compound  space group  functional  remark  result
Ge4SeS3  P-1  r²SCAN+SOC  The undoped crystal's own electrons and holes change the coefficient by 10 μV/K or more up to 10¹⁸ per cm³ at 900 K, and the second set's often at heavier doping and lower temperature too. Those values hang on the gap, and on giving electrons and holes the same relaxation time. r2SCAN usually makes a gap too narrow. HSE06 gives these bands a gap of 1.60 eV  undoped Seebeck coefficient (600 K) -561 μV/K; undoped Seebeck coefficient (900 K) -379 μV/K
cubic ZrIrBi  F-43m  HSE06+SOC  -  undoped Seebeck coefficient (600 K) -319 μV/K; undoped Seebeck coefficient (900 K) -187 μV/K
monoclinic AgVOF4  P21/c  r²SCAN+SOC  The holes are so heavy that they may hop rather than move in bands, which the calculation assumes  undoped Seebeck coefficient (900 K) 752 μV/K
monoclinic GeIr2Se5  P2/m  r²SCAN+SOC  The undoped crystal's own electrons and holes change the coefficient by 10 μV/K or more up to 10¹⁸ per cm³ at 600 K and up to 10¹⁹ at 900 K, and the second set's often at heavier doping and lower temperature too. Those values, of which some even have their sign reversed, hang on the gap, and on giving electrons and holes the same relaxation time. r2SCAN usually makes a gap too narrow. HSE06 gives these bands a gap of 1.30 eV  undoped Seebeck coefficient (600 K) -282 μV/K; undoped Seebeck coefficient (900 K) -212 μV/K
rhombohedral Sb2Se3  -  r²SCAN+SOC  The undoped crystal's own electrons and holes change the coefficient by 10 μV/K or more up to 10¹⁸ per cm³ at 300 K, up to 10¹⁹ at 600 K and up to 10²⁰ at 900 K, and the second set's often at heavier doping and lower temperature too. Those values hang on the gap, and on giving electrons and holes the same relaxation time. r2SCAN usually makes a gap too narrow. HSE06 gives these bands a gap of 0.19 eV  undoped Seebeck coefficient (300 K) -42 μV/K
hexagonal MoSeS  P-6m2  HSE06+SOC  -  undoped Seebeck coefficient (a, 600 K) -265 μV/K; undoped Seebeck coefficient (a, 900 K) -185 μV/K; undoped Seebeck coefficient (c, 600 K) 1014 μV/K; undoped Seebeck coefficient (c, 900 K) 704 μV/K
Sr4Bi2S  Cmce  r²SCAN+SOC  The undoped crystal's own electrons and holes change the coefficient by 10 μV/K or more up to 10¹⁸ per cm³ at 900 K, and the second set's often at heavier doping and lower temperature too. Those values hang on the gap, and on giving electrons and holes the same relaxation time. r2SCAN usually makes a gap too narrow. HSE06 gives these bands a gap of 0.62 eV  undoped Seebeck coefficient (a, 600 K) -294 μV/K; undoped Seebeck coefficient (a, 900 K) -207 μV/K; undoped Seebeck coefficient (b, 600 K) -238 μV/K; undoped Seebeck coefficient (b, 900 K) -165 μV/K; undoped Seebeck coefficient (c, 600 K) -505 μV/K; undoped Seebeck coefficient (c, 900 K) -370 μV/K
tetragonal Hf2Pt2AlSb  I-42d  r²SCAN+SOC  The undoped crystal's own electrons and holes change the coefficient by 10 μV/K or more up to 10¹⁸ per cm³ at 900 K, and the second set's often at heavier doping and lower temperature too. Those values hang on the gap, and on giving electrons and holes the same relaxation time. HSE06 gives these bands a gap of 1.24 eV  undoped Seebeck coefficient (600 K) -165 μV/K; undoped Seebeck coefficient (900 K) -169 μV/K